DFT results

According to DFT-r2SCAN, FeNi5Pt2 [I4/mmm] has a mean atomic volume of 12.1 Å3/atom.

According to r2SCAN+rVV10, C$_{11}$H$_{17}$NO$_3$ [No. 1] has an elastic tensor component C$_{44}$ of 8.4 GPa, an elastic tensor component C$_{55}$ of 10.7 GPa, an elastic tensor component C$_{66}$ of 4.0 GPa, an elastic tensor component C$_{14}$ of -2.7 GPa, an elastic tensor component C$_{15}$ of 0.2 GPa and an elastic tensor component C$_{16}$ of -1.8 GPa.

According to r2SCAN+U, CuFeCrO$_4$ [No. 91] has a minimum copper–oxygen bond distance d$_{min}$ of 1.95 angstrom, a minimum chromium–oxygen bond distance d$_{min}$ of 1.98 angstrom and a minimum iron–oxygen bond distance d$_{min}$ of 2.01 angstrom.

According to DFT-PBEsol, AgInSe [Cmcm] (on the lattice of KInSe) has a lowest ω$_{opt}$(Γ) (< 0 if imaginary) of -86.31 cm-1.

At the r2SCAN+U level, Ba2CoF6 [I4/mmm] shows an energy above the convex hull of 7 meV/atom and a volumetric mass density of 5.46 g cm⁻³.

According to DFT-r2SCAN, Sr$_2$VO$_4$ [No. 139] has a volumetric mass density of 5.26 g cm⁻³, a signed distance to the hull of all other phases (positive above) of -8 meV/atom, a crystal binding energy relative to isolated atoms of 5.85 eV/atom and a D(E$_F$) of 0.36 per eV per atom.

According to DFT-r2SCAN, CdSbS2Br [C2/m] has an average partial charge on cadmium by Bader partitioning of 1.05 e, an average partial charge on antimony by Bader partitioning of 1.31 e, an average partial charge on sulfur by Bader partitioning of -0.88 e and an average partial charge on bromine by Bader partitioning of -0.59 e.

According to DFT-HSE06, Pt vacancy in PtP2S6 [C2] has a (0/+) defect level above the top of the valence band of 0.37 eV, a (0/+) defect level below the bottom of the conduction band of 1.54 eV, a (2-/0) defect level above the top of the valence band of 1.71 eV, a (2-/0) defect level below the bottom of the conduction band of 0.20 eV, a (3-/2-) defect level above the top of the valence band of 1.78 eV and a (3-/2-) defect level below the bottom of the conduction band of 0.13 eV.

According to DFT-r2SCAN, Sc$_6$MnCu$_5$ [No. 71] has an elastic tensor component C$_{44}$ of 42.1 GPa, an elastic tensor component C$_{55}$ of 30.7 GPa and an elastic tensor component C$_{66}$ of 52.6 GPa.

According to PET-MAD-S 1.6 (machine-learned potential), SnSiGe$_5$C [No. 6] has a K$_0$ of 74 GPa.

According to HSE06 + SOC, electrons in LiBiO2 [Ibam] has an absolute Seebeck coefficient S(T = 600 K) at doping level N = 1e+18 cm⁻³ of -631 uV/K, an absolute Seebeck coefficient S(T = 600 K) at doping level N = 1e+19 cm⁻³ of -433 uV/K, an absolute Seebeck coefficient S(T = 600 K) at doping level N = 1e+20 cm⁻³ of -237 uV/K and an absolute Seebeck coefficient S(T = 600 K) at doping level N = 1e+21 cm⁻³ of -70 uV/K.

According to r2SCAN with HSE06 band edges, O$_{\mathrm{i}}$ in brannerite-type ZnV$_2$O$_6$ [No. 12] has a (3+/4+) defect level above the top of the valence band of 0.14 eV, a (3+/4+) defect level below the bottom of the conduction band of 3.68 eV, a (0/+) defect level above the top of the valence band of 1.37 eV, a (0/+) defect level below the bottom of the conduction band of 2.44 eV, a (2-/0) defect level above the top of the valence band of 2.67 eV and a (2-/0) defect level below the bottom of the conduction band of 1.15 eV.

At the optB88-vdW level, CuNb$_2$Sb$_3$ [No. 115] shows a stiffness matrix element C33 of 209.1 GPa, a stiffness matrix element C44 of 70.95 GPa, a Poisson's ratio (Voigt–Reuss–Hill average) of 0.248, a longitudinal sound velocity v$_l$ (polycrystalline) of 5.024 km s⁻¹, a transverse elastic wave velocity in the polycrystal of 2.908 km s⁻¹ and an elastic Debye temperature θ$_D$ of 350.8 K.

At the r2SCAN + SOC level, positive charge carriers (holes) in LiN$_3$ [No. 12] shows a maximum PF/τ at 300 K of 11 ×10¹⁰ W/(m K² s), a maximum PF/τ at 600 K of 36 ×10¹⁰ W/(m K² s) and a maximum PF/τ at 900 K of 60 ×10¹⁰ W/(m K² s).

At the DFT (LDA) level, Cu2O [Cmcm] (remark: doubtful: it includes the strain energy of another functional's geometry) shows a formation enthalpy of -0.38 eV/atom. Experimentally, Cu2O (Cu2O type, Pn-3m) has a formation enthalpy of -167 kJ/mol (298 K).

According to DFT-PBEsol, ordered NbW$_{0.5}$Mo$_{2.5}$ [No. 44] has a DOS within ~0.2 eV of E$_F$ of 0.476 states/eV per atom.